{"compound": "BaSi7P10", "space_group": "P1", "system": "interstitial H", "method": "r2SCAN with HSE06 band edges", "remark": "further charges may be stable", "ε(+/-) − Ev [eV]": 1.35, "Ec − ε(+/-) [eV]": 0.03}
{"compound": "cubic ordered ZnTe₀.₇₅Se₀.₂₅", "space_group": "P4̄3m", "system": "Li_Zn", "method": "DD-RSH-CAM", "ε(0/-) − Ev [eV]": 0.08, "Ec − ε(0/-) [eV]": 2.45}
{"compound": "ilmenite-type MgSnO3", "space_group": "R-3", "system": "interstitial H", "method": "HSE06 hybrid DFT", "ε(+/0) − Ev [eV]": 4.47, "Ec − ε(+/0) [eV]": 0.04}
{"compound": "orthorhombic ScTaO₄", "space_group": "Pnc2", "system": "Hᵢ", "method": "r2SCAN with HSE06 band edges", "remark": "further charges may be stable", "ε(+/-) − Ev [eV]": 4.59, "Ec − ε(+/-) [eV]": 0.65}